Simulation summary

At the HSE06 level, Mg2Au3TaO6 (C2/m) shows a net magnetic moment μ of 0.00 Bohr magnetons per atom.